Task: estimate the MACE-MPA-0 (machine-learned potential) result for LaSH (space group P-6m2).
Answer: average volume per atom 18.3 Å3/atom